Simulation summary

Within PET-OMat-S (machine-learned potential), Fe3Au5CoNi (Pm) is found to have an energy of formation of 0.15 eV per atom.
Within r²SCAN, NdNi₂Sb₂ (I4/mmm) is found to have an energy of formation of -0.64 eV per atom.
Na3Sc2PaS6 (C2/m) was studied in r²SCAN, where its energy of formation equals -1.90 eV per atom.
Within r²SCAN+rVV10, HfV₂SiC₄ (P3m1) is found to have an energy of formation of -0.07 eV per atom.
Within r²SCAN, MgYCo₄ (F-43m) is found to have an energy of formation of -0.09 eV per atom.
Mn₂NiIn₃ (P4/mmm) was studied in r²SCAN, where its energy of formation equals -0.04 eV per atom.
LiTiRhSn (F-43m) was studied in MACE-MPA-0 (machine-learned potential), where its energy of formation equals -0.66 eV per atom.
Within r²SCAN, Ca2Co4Ge3P (P4mm) is found to have an energy of formation of -0.52 eV per atom.